* sulvanite copper niobium sulfide in P-43m, Ti-for-Nb substitution, in the growth that favours it most: r²SCAN with HSE06 band edges E_f(q = 0, E_F = E_VBM) 0.72 eV, E_f(q = -1, E_F = E_VBM) 1.01 eV
* zircon-type ScPO4 in I41/amd, Cl on O's site, in the growth that favours it most: r²SCAN with HSE06 band edges E_f(q = +1, E_F = E_VBM) -0.47 eV, E_f(q = 0, E_F = E_VBM) 4.49 eV, E_f(q = -1, E_F = E_VBM) 8.33 eV
* CsLiHgTe2 in I-4m2, Ag-for-Hg substitution, in the growth that favours it most: r²SCAN+rVV10 with HSE06 band edges (remark: further charges may be stable) E_f(q = +1, E_F = E_VBM) 0.62 eV, E_f(q = 0, E_F = E_VBM) 0.46 eV, E_f(q = -1, E_F = E_VBM) 0.72 eV
* CaAgScS3 in P21/m, Sr-for-Ag substitution, in the growth that favours it most: r²SCAN with HSE06 band edges E_f(q = +1, E_F = E_VBM) 2.18 eV, E_f(q = 0, E_F = E_VBM) 3.72 eV
* Cd4TeSe3 in P-43m, Te vacancy, in the growth that favours it most: r²SCAN+rVV10 with HSE06 band edges E_f(q = +2, E_F = E_VBM) -0.02 eV, E_f(q = +1, E_F = E_VBM) 1.21 eV, E_f(q = 0, E_F = E_VBM) 1.46 eV, E_f(q = -1, E_F = E_VBM) 3.30 eV, E_f(q = -2, E_F = E_VBM) 5.26 eV
* Pb2(BO3)Br in P321, interstitial H, in the growth that favours it most: r²SCAN with HSE06 band edges E_f(q = +1, E_F = E_VBM) -0.96 eV, E_f(q = 0, E_F = E_VBM) 2.22 eV, E_f(q = -1, E_F = E_VBM) 4.47 eV
* kermesite (Sb2OS2) in P-1, interstitial H, in the growth that favours it most: r²SCAN+rVV10 with HSE06 band edges (remark: further charges may be stable) E_f(q = +1, E_F = E_VBM) -0.47 eV, E_f(q = -1, E_F = E_VBM) 3.29 eV
* olivine magnesium orthosilicate, Cl-for-O substitution, site 8d at 0.16 0.53 0.28, in the growth that favours it most: r²SCAN with HSE06 band edges E_f(q = +1, E_F = E_VBM) -1.71 eV, E_f(q = -1, E_F = E_VBM) 9.37 eV
* YZn3N3 in P63/mmc, Cr on Zn's site, site 4f at 1/3 2/3 0.63, in equilibrium with the phases into which the crystal would decompose: r²SCAN with HSE06 band edges E_f(q = +4, E_F = E_VBM) -0.76 eV, E_f(q = +3, E_F = E_VBM) -0.61 eV, E_f(q = +2, E_F = E_VBM) -0.41 eV, E_f(q = +1, E_F = E_VBM) 0.53 eV, E_f(q = 0, E_F = E_VBM) 1.93 eV, E_f(q = -1, E_F = E_VBM) 3.85 eV
* Sr3Al3Ge2SbO14 in P321, Mn-for-Sb substitution, in the growth that favours it most: r²SCAN with HSE06 band edges (remark: further charges may be stable) E_f(q = -1, E_F = E_VBM) 3.35 eV, E_f(q = -2, E_F = E_VBM) 7.95 eV
* BABF in P-62c, Si-for-B substitution, in the growth that favours it most: r²SCAN with HSE06 band edges E_f(q = +1, E_F = E_VBM) -3.43 eV, E_f(q = 0, E_F = E_VBM) 2.99 eV, E_f(q = -1, E_F = E_VBM) 8.82 eV, E_f(q = -2, E_F = E_VBM) 16.68 eV, E_f(q = -3, E_F = E_VBM) 24.57 eV
* wurtzite indium(III) arsenide in P63mc, In-on-As antisite, in the growth that favours it most: r²SCAN+rVV10 with HSE06 band edges E_f(q = +4, E_F = E_VBM) 2.52 eV, E_f(q = +3, E_F = E_VBM) 2.29 eV, E_f(q = +2, E_F = E_VBM) 1.90 eV, E_f(q = +1, E_F = E_VBM) 1.55 eV, E_f(q = 0, E_F = E_VBM) 1.81 eV, E_f(q = -1, E_F = E_VBM) 2.35 eV
* LiSi2N3 in Cmc21, Si-on-Li antisite, in the growth that favours it most: r²SCAN with HSE06 band edges E_f(q = +3, E_F = E_VBM) -4.00 eV, E_f(q = +2, E_F = E_VBM) -1.29 eV, E_f(q = +1, E_F = E_VBM) 1.54 eV, E_f(q = 0, E_F = E_VBM) 5.37 eV, E_f(q = -1, E_F = E_VBM) 9.86 eV, E_f(q = -2, E_F = E_VBM) 14.41 eV
* Mg2SnGeN4 in Pmn21, interstitial H, in the growth that favours it most: r²SCAN with HSE06 band edges E_f(q = +1, E_F = E_VBM) -0.78 eV, E_f(q = 0, E_F = E_VBM) 1.92 eV, E_f(q = -1, E_F = E_VBM) 4.73 eV
* monoclinic aluminium niobate, H interstitial defect, in the growth that favours it most: r²SCAN with HSE06 band edges E_f(q = +1, E_F = E_VBM) -2.60 eV, E_f(q = 0, E_F = E_VBM) 1.08 eV, E_f(q = -1, E_F = E_VBM) 5.51 eV
* roterbärite (BiCuPdSe3), missing Pd atom, in the growth that favours it most: r²SCAN with HSE06 band edges E_f(q = +2, E_F = E_VBM) 1.19 eV, E_f(q = +1, E_F = E_VBM) 1.81 eV, E_f(q = 0, E_F = E_VBM) 1.58 eV, E_f(q = -1, E_F = E_VBM) 2.20 eV, E_f(q = -2, E_F = E_VBM) 2.48 eV
* Y3CuO6 in P-1, Cu on Y's site, site 2i at 0.39 0.47 0.73, in equilibrium with the phases into which the crystal would decompose: r²SCAN with HSE06 band edges (remark: further charges may be stable) E_f(q = -1, E_F = E_VBM) 2.91 eV
* triclinic CaGe2O5, Tb-for-Ca substitution, in the growth that favours it most: r²SCAN with HSE06 band edges (remark: further charges may be stable) E_f(q = +1, E_F = E_VBM) -2.93 eV, E_f(q = 0, E_F = E_VBM) 1.65 eV
* monoclinic NaSbS2 in C2/c, N on S's site, in the growth that favours it most: r²SCAN with HSE06 band edges E_f(q = 0, E_F = E_VBM) 3.08 eV, E_f(q = -1, E_F = E_VBM) 3.10 eV
* HoTaO4 in C2/c, interstitial O, in the growth that favours it most: r²SCAN with HSE06 band edges E_f(q = +2, E_F = E_VBM) 1.29 eV, E_f(q = +1, E_F = E_VBM) 1.82 eV, E_f(q = 0, E_F = E_VBM) 2.69 eV, E_f(q = -1, E_F = E_VBM) 5.59 eV, E_f(q = -2, E_F = E_VBM) 8.24 eV
* klebelsbergite (Sb4O4(SO4)(OH)2), F-for-O substitution, site 4a at 0.12 0.49 0.59, in equilibrium with the phases into which the crystal would decompose: r²SCAN with HSE06 band edges (remark: further charges may be stable) E_f(q = +1, E_F = E_VBM) -1.43 eV, E_f(q = 0, E_F = E_VBM) 1.88 eV, E_f(q = -1, E_F = E_VBM) 4.65 eV
* MgMoTeO6 in P21212, Tm on Te's site, in the growth that favours it most: r²SCAN+rVV10 with HSE06 band edges E_f(q = +1, E_F = E_VBM) 1.58 eV, E_f(q = 0, E_F = E_VBM) 2.59 eV, E_f(q = -1, E_F = E_VBM) 4.23 eV
* baddeleyite-type TiO2 in P21/c, V on Ti's site, in the growth that favours it most: r²SCAN with HSE06 band edges E_f(q = +1, E_F = E_VBM) -1.53 eV, E_f(q = 0, E_F = E_VBM) 0.45 eV, E_f(q = -1, E_F = E_VBM) 3.02 eV
* BaBe2Si2O7 in Pmn21, N-for-O substitution, site 2a at 0 0.78 0.41, in the growth that favours it most: r²SCAN with HSE06 band edges E_f(q = +2, E_F = E_VBM) 0.26 eV, E_f(q = 0, E_F = E_VBM) 2.15 eV, E_f(q = -1, E_F = E_VBM) 4.91 eV
* CaLu2O4 in Pnma, Lu on Ca's site, in the growth that favours it most: r²SCAN with HSE06 band edges E_f(q = +1, E_F = E_VBM) -3.79 eV, E_f(q = -1, E_F = E_VBM) 6.30 eV
* aluminum tetraoxycarbide in Cmc21, C self-interstitial, in the growth that favours it most: r²SCAN with HSE06 band edges E_f(q = +2, E_F = E_VBM) -0.47 eV, E_f(q = +1, E_F = E_VBM) 1.46 eV, E_f(q = 0, E_F = E_VBM) 4.34 eV, E_f(q = -1, E_F = E_VBM) 8.80 eV, E_f(q = -2, E_F = E_VBM) 13.68 eV
* half-Heusler TaCoSn in F-43m, Ga-for-Sn substitution, in the growth that favours it most: r²SCAN with HSE06 band edges E_f(q = 0, E_F = E_VBM) 1.39 eV, E_f(q = -1, E_F = E_VBM) 1.41 eV
* SrB2S4 in P21/c, F on S's site, site 4e at 0.27 0.01 0.86, in the growth that favours it most: r²SCAN with HSE06 band edges E_f(q = +1, E_F = E_VBM) -0.46 eV, E_f(q = 0, E_F = E_VBM) 1.99 eV, E_f(q = -1, E_F = E_VBM) 3.58 eV
* rubidium lanthanum tungstate in C2/m, vanadium-for-W substitution, site 4i at 0.3 0 0.07, in the growth that favours it most: r²SCAN with HSE06 band edges E_f(q = +2, E_F = E_VBM) -0.85 eV, E_f(q = 0, E_F = E_VBM) 2.10 eV, E_f(q = -1, E_F = E_VBM) 3.24 eV, E_f(q = -2, E_F = E_VBM) 7.74 eV
* Cu2CdSnSe2S2 in C2, missing Se atom, in the growth that favours it most: r²SCAN with HSE06 band edges (remark: further charges may be stable) E_f(q = 0, E_F = E_VBM) 1.07 eV
* Li4WO5 in P-1, H interstitial defect, in the growth that favours it most: r²SCAN with HSE06 band edges (remark: further charges may be stable) E_f(q = +1, E_F = E_VBM) -2.21 eV, E_f(q = 0, E_F = E_VBM) 1.54 eV, E_f(q = -1, E_F = E_VBM) 7.07 eV
* Mg2P2Se6 in R-3, P vacancy, in the growth that favours it most: r²SCAN+rVV10 with HSE06 band edges E_f(q = +1, E_F = E_VBM) 0.51 eV, E_f(q = 0, E_F = E_VBM) 2.20 eV, E_f(q = -1, E_F = E_VBM) 4.14 eV, E_f(q = -2, E_F = E_VBM) 6.75 eV, E_f(q = -3, E_F = E_VBM) 8.72 eV